Simulation summary

AlTaGe in Cmcm was studied in PET-OMat-S (machine-learned potential), where its cell volume V equals 198.1 Å³ and its number of formula units Z equals 4.
Within rMS-RPBEl, Fe3Pd2 in I4/mmm is found to have a cell volume V (Z = 2) of 131.9 Å³.
Within GFN1-xTB (tight binding), germanium (Ge) is found to have a cell volume V (8 atoms) of 195.1 Å³ and a volume per atom of 24.39 Å³.
Within r2SCAN, SmRh2 in Fd-3m is found to have a cell volume V (Z = 8) of 431.0 Å³.
Within WC, InAlO3 in P63/mmc is found to have a cell volume V (10 atoms) of 109.4 Å³.
GeSi₃C₃Sn in Cm was studied in PBEsol, where its cell volume V equals 220.1 Å³, its number of formula units Z equals 2 and its volume per atom equals 13.75 Å³.
Within bond-order (force field), zinc telluride (ZnTe) is found to have a cell volume V of 219.1 Å³, a number of atoms in the cell of 8 and a volume per atom of 27.39 Å³.
TiSnO4 in I41md was studied in r2SCAN, where its cell volume V (Z = 4) equals 271.8 Å³.
Within WC, Zn₃CaO₄ in Amm2 is found to have a cell volume V (Z = 2) of 215.0 Å³.
zinc metagermanate (ZnGeO₃) in R32 was studied in MACE-MPA-0 (machine-learned potential), where its cell volume V (hexagonal axes, 30 atoms) equals 307.3 Å³ and its volume per atom equals 10.24 Å³.
Within MACE-MPA-0 (machine-learned potential), CdMgGe₂O₆ in R3 is found to have a cell volume V (hexagonal axes, 30 atoms) of 327.1 Å³ and a volume per atom of 10.90 Å³.
Within WC, Ga₅IrSc in P4/mmm is found to have a cell volume V of 118.6 Å³ and a number of atoms in the cell of 7.
KRhTe2 in P-3m1 was studied in optB86b-vdW, where its cell volume V (Z = 1) equals 112.0 Å³.
Within r2SCAN, Ni10GaB3 in Fm-3m is found to have a cell volume V (112 atoms) of 1103 Å³.
Within r²SCAN+rVV10, HgBaO₂ in R3̄m is found to have a cell volume V (hexagonal axes) of 281.0 Å³, a number of formula units Z of 3 and a volume per atom of 23.42 Å³.
Within PET-MAD-S 1.6 (machine-learned potential), In2PAs in P3m1 is found to have a cell volume V (8 atoms) of 216.3 Å³.
Within r²SCAN+rVV10, Hf₁₆Ta₂CdGa₄C₁₂Bi₄ in P3̄m1 is found to have a cell volume V of 642.7 Å³ and a number of formula units Z of 1.
SrSbBi in P4/nmm was studied in MACE-MPA-0 (machine-learned potential), where its cell volume V (Z = 2) equals 218.6 Å³.
NiLiNa₃O₃ in Cc was studied in PBE+U, where its cell volume V (Z = 4) equals 448.0 Å³.
Sr₂Ca₂AsBiO in I4mm was studied in PET-OMat-S+D3(BJ) (machine-learned potential), where its cell volume V equals 366.6 Å³ and its number of formula units Z equals 2.
Nb2V2WMo in C2/m was studied in r2SCAN, where its cell volume V equals 194.0 Å³, its number of atoms in the cell equals 12 and its volume per atom equals 16.17 Å³.
InGeO in P2/m was studied in r2SCAN, where its cell volume V (Z = 24) equals 1435 Å³.
Within r²SCAN+rVV10, WRh₂O₇ in Pc is found to have a cell volume V of 869.6 Å³ and a number of atoms in the cell of 80.
Within PBEsol, MgCd4Se3Te2 in R3m is found to have a cell volume V (hexagonal axes) of 907.2 Å³, a number of atoms in the cell of 30 and a volume per atom of 30.24 Å³.